Simulation summary

- BiCoSbO6 (P42nm): r²SCAN+U mean phonon frequency (Bi) 156 cm-1, mean phonon frequency (Co) 213 cm-1, mean phonon frequency (Sb) 230 cm-1, mean phonon frequency (O) 435 cm-1